Simulation summary

## CuGa₂Se₃S (space group P1, No. 1)
r2SCAN results
mean Bader basin volume V_Bader of Cu: 14.3 Å3
mean Bader basin volume V_Bader of Ga: 14.1 Å3
mean Bader basin volume V_Bader of Se: 29.5 Å3
mean Bader basin volume V_Bader of S: 26.8 Å3

## K₂Na₂F₅ (space group C2/m, No. 12)
r2SCAN results
mean Bader basin volume V_Bader of K: 18.9 Å3
mean Bader basin volume V_Bader of Na: 8.5 Å3
mean Bader basin volume V_Bader of F: 17.1 Å3

## LiMgTl (space group P6₃/mmc, No. 194)
r2SCAN results
mean Bader basin volume V_Bader of Li: 3.8 Å3
mean Bader basin volume V_Bader of Mg: 9.6 Å3
mean Bader basin volume V_Bader of Tl: 47.9 Å3

## Ca₂IrGa₇ (space group P4̄m2, No. 115)
r2SCAN results
mean Bader basin volume V_Bader of Ca: 14.1 Å3
mean Bader basin volume V_Bader of Ir: 25.4 Å3
mean Bader basin volume V_Bader of Ga: 19.3 Å3

## EuCrGeO₅ (space group Pbam, No. 55)
r2SCAN+U results
mean Bader basin volume V_Bader of Eu: 14.9 Å3
mean Bader basin volume V_Bader of Cr: 7.3 Å3
mean Bader basin volume V_Bader of Ge: 7.2 Å3
mean Bader basin volume V_Bader of O: 12.3 Å3

## ordered Zr₀.₂₅Ti₀.₇₅N (space group Cmmm, No. 65)
r2SCAN results
mean Bader basin volume V_Bader of Zr: 10.5 Å3
mean Bader basin volume V_Bader of Ti: 8.0 Å3
mean Bader basin volume V_Bader of N: 11.7 Å3

## SrAuBi₂ (space group Cmcm, No. 63)
r2SCAN+rVV10 results
mean Bader basin volume V_Bader of Sr: 21.3 Å3
mean Bader basin volume V_Bader of Au: 30.0 Å3
mean Bader basin volume V_Bader of Bi: 34.7 Å3

## K₂Ga₂As₂O₇ (space group P3̄m1, No. 164)
r2SCAN results
mean Bader basin volume V_Bader of K: 19.3 Å3
mean Bader basin volume V_Bader of Ga: 9.3 Å3
mean Bader basin volume V_Bader of As: 22.1 Å3
mean Bader basin volume V_Bader of O: 17.0 Å3

## Ag₂AlTe₃ (space group Cc, No. 9)
r2SCAN+rVV10 results
mean Bader basin volume V_Bader of Ag: 24.5 Å3
mean Bader basin volume V_Bader of Al: 8.7 Å3
mean Bader basin volume V_Bader of Te: 41.4 Å3

## Ba₂PdGa₂ (space group C2/m, No. 12)
r2SCAN results
mean Bader basin volume V_Bader of Ba: 30.5 Å3
mean Bader basin volume V_Bader of Pd: 27.0 Å3
mean Bader basin volume V_Bader of Ga: 29.3 Å3

## Ca₃C₃Se (space group P1, No. 1)
r2SCAN results
mean Bader basin volume V_Bader of Ca: 13.8 Å3
mean Bader basin volume V_Bader of C: 16.8 Å3
mean Bader basin volume V_Bader of Se: 35.4 Å3

## Ba6RhPt (space group R-3)
r2SCAN results
mean Bader basin volume V_Bader of Ba: 46.9 Å3
mean Bader basin volume V_Bader of Rh: 52.4 Å3
mean Bader basin volume V_Bader of Pt: 52.7 Å3

## Cs₃TlFe₂Cl₈ (space group C2, No. 5)
r2SCAN+U+rVV10 results
mean Bader basin volume V_Bader of Cs: 39.4 Å3
mean Bader basin volume V_Bader of Tl: 31.1 Å3
mean Bader basin volume V_Bader of Fe: 13.2 Å3
mean Bader basin volume V_Bader of Cl: 33.9 Å3

## K₄SiO₄ (space group P2₁/c, No. 14)
r2SCAN results
mean Bader basin volume V_Bader of K: 20.0 Å3
mean Bader basin volume V_Bader of Si: 3.0 Å3
mean Bader basin volume V_Bader of O: 18.5 Å3

## MgZrO₃ (space group R3c, No. 161)
r2SCAN results
mean Bader basin volume V_Bader of Mg: 4.7 Å3
mean Bader basin volume V_Bader of Zr: 10.2 Å3
mean Bader basin volume V_Bader of O: 14.2 Å3

## K₂NaAg₃(CN)₆ (space group P3̄1m, No. 162)
r2SCAN results
mean Bader basin volume V_Bader of K: 20.5 Å3
mean Bader basin volume V_Bader of Na: 8.8 Å3
mean Bader basin volume V_Bader of Ag: 25.4 Å3
mean Bader basin volume V_Bader of C: 13.7 Å3
mean Bader basin volume V_Bader of N: 22.9 Å3